With r2SCAN, we obtain for Ge4 Ta3 Y2 (space group P2<sub>1</sub>/c) a bulk modulus of 145 GPa.
With r2SCAN+U, we obtain for Fe2 O9 S2 (space group C2/m) a bulk modulus of 57 GPa.
With r2SCAN, we obtain for La7 Pt4 Ru1 (space group Cm) a bulk modulus of 58 GPa.
With r2SCAN, we obtain for Ga2 Ir2 Rh1 Sn1 Y3 (space group Amm2) a bulk modulus of 124 GPa.
With r2SCAN+rVV10, we obtain for C<sub>22</sub>H<sub>20</sub>N<sub>2</sub>O<sub>3</sub> (space group P1) a bulk modulus of 12 GPa.
With r2SCAN, we obtain for Ag5 Al4 Ba2 Ga1 (space group Amm2) a bulk modulus of 61 GPa.
Calculations on Ge1 Rh1 Si1 Y2 (space group C2/m) with r2SCAN yield a bulk modulus of 105 GPa.
With PBEsol, we obtain for Br2 Cl4 Cs1 Rb1 Ru1 (space group I-4m2) a bulk modulus of 13 GPa.